Computed values

Compound; Space group; Theory; Bulk modulus [GPa]
La2NHTe; I-4m2; DFT-r2SCAN; 66